DFT results

Q: What does r2SCAN+U shifted to the HSE06 gap give for Cu3Cr4(PO4)6 (P-1)?
A: The direct absorption onset at α = 1 μm⁻¹ is 3.26 eV, the calculated E_onset − E_g is 0.01 eV, the direct absorption onset at α = 10 μm⁻¹ is 3.43 eV, the direct optical absorption coefficient α at λ = 589 nm is 0.00 per μm and the maximum theoretical PV efficiency for a 0.5-micrometer-thick absorber (direct absorption only) is 2.4 %.

Task: estimate the r2SCAN shifted to the HSE06 gap result for CaLuF5 (C2/c, #15).
Answer: direct absorption onset at α = 1 μm⁻¹ 9.69 eV, calculated E_onset − E_g 0.30 eV, direct absorption onset at α = 10 μm⁻¹ 10.03 eV, direct optical absorption coefficient α at λ = 589 nm 0.00 per μm and maximum theoretical PV efficiency for a 0.5-micrometer-thick absorber (direct absorption only) 0.0 %

Task: estimate the r2SCAN shifted to the HSE06 gap result for Na4Mg3H10 (I4/mmm, #139).
Answer: direct absorption onset at α = 1 μm⁻¹ 4.83 eV, calculated E_onset − E_g 0.80 eV, direct absorption onset at α = 10 μm⁻¹ 5.80 eV, direct optical absorption coefficient α at λ = 589 nm 0.00 per μm and maximum theoretical PV efficiency for a 0.5-micrometer-thick absorber (direct absorption only) 0.0 %

Task: estimate the r2SCAN+U shifted to the HSE06 gap result for Li2MnCrO4 (C2/c, #15).
Answer: direct absorption onset at α = 1 μm⁻¹ 3.24 eV, calculated E_onset − E_g 0.04 eV, direct absorption onset at α = 10 μm⁻¹ 3.99 eV, direct optical absorption coefficient α at λ = 589 nm 0.00 per μm and maximum theoretical PV efficiency for a 0.5-micrometer-thick absorber (direct absorption only) 2.5 %

Q: What does r2SCAN shifted to the HSE06 gap give for KNbF6 (P42/mcm)?
A: The direct absorption onset at α = 1 μm⁻¹ is 7.68 eV, the calculated E_onset − E_g is 0.09 eV, the direct absorption onset at α = 10 μm⁻¹ is 7.89 eV, the direct optical absorption coefficient α at λ = 589 nm is 0.00 per μm and the maximum theoretical PV efficiency for a 0.5-micrometer-thick absorber (direct absorption only) is 0.0 %.

Task: estimate the r2SCAN+rVV10 shifted to the HSE06 gap result for C6H10Cl2Cu2N2O2 (C2/c).
Answer: direct absorption onset at α = 1 μm⁻¹ 4.39 eV, calculated E_onset − E_g 0.15 eV, direct absorption onset at α = 10 μm⁻¹ 4.65 eV, direct optical absorption coefficient α at λ = 589 nm 0.00 per μm and maximum theoretical PV efficiency for a 0.5-micrometer-thick absorber (direct absorption only) 0.0 %

Q: What does r2SCAN+rVV10 shifted to the HSE06 gap give for ordered K0.4Li0.6I (C2/m, #12)?
A: The direct absorption onset at α = 1 μm⁻¹ is 5.12 eV, the calculated E_onset − E_g is 0.12 eV, the direct absorption onset at α = 10 μm⁻¹ is 5.88 eV, the direct optical absorption coefficient α at λ = 589 nm is 0.00 per μm and the maximum theoretical PV efficiency for a 0.5-micrometer-thick absorber (direct absorption only) is 0.0 %.

Q: What does r2SCAN+rVV10 shifted to the HSE06 gap give for SrPbSiS4 (P21/m, #11)?
A: The direct absorption onset at α = 1 μm⁻¹ is 3.39 eV, the calculated E_onset − E_g is 0.33 eV, the direct absorption onset at α = 10 μm⁻¹ is 3.70 eV, the direct optical absorption coefficient α at λ = 589 nm is 0.00 per μm and the maximum theoretical PV efficiency for a 0.5-micrometer-thick absorber (direct absorption only) is 2.0 %.

Q: What does r2SCAN shifted to the HSE06 gap give for TlH2PO4 (P-1)?
A: The direct absorption onset at α = 1 μm⁻¹ is 5.62 eV, the calculated E_onset − E_g is 0.25 eV, the direct absorption onset at α = 10 μm⁻¹ is 5.99 eV, the direct optical absorption coefficient α at λ = 589 nm is 0.00 per μm and the maximum theoretical PV efficiency for a 0.5-micrometer-thick absorber (direct absorption only) is 0.0 %.

Q: What does r2SCAN shifted to the HSE06 gap give for NaGa3O2F6 (P-3m1)?
A: The direct absorption onset at α = 1 μm⁻¹ is 6.82 eV, the calculated E_onset − E_g is 0.55 eV, the direct absorption onset at α = 10 μm⁻¹ is 7.81 eV, the direct optical absorption coefficient α at λ = 589 nm is 0.00 per μm and the maximum theoretical PV efficiency for a 0.5-micrometer-thick absorber (direct absorption only) is 0.0 %.

Q: What does r2SCAN+rVV10 shifted to the HSE06 gap give for RbAgSrCl4 (P21/m, #11)?
A: The direct absorption onset at α = 1 μm⁻¹ is 4.99 eV, the calculated E_onset − E_g is 0.34 eV, the direct absorption onset at α = 10 μm⁻¹ is 6.33 eV, the direct optical absorption coefficient α at λ = 589 nm is 0.00 per μm and the maximum theoretical PV efficiency for a 0.5-micrometer-thick absorber (direct absorption only) is 0.0 %.

Q: What does r2SCAN shifted to the HSE06 gap give for RbTmBeS3 (Cmcm, #63) (remark: 4f levels left out)?
A: The direct absorption onset at α = 1 μm⁻¹ is 3.72 eV, the calculated E_onset − E_g is 0.11 eV, the direct absorption onset at α = 10 μm⁻¹ is 4.39 eV, the direct optical absorption coefficient α at λ = 589 nm is 0.00 per μm and the maximum theoretical PV efficiency for a 0.5-micrometer-thick absorber (direct absorption only) is 0.5 %.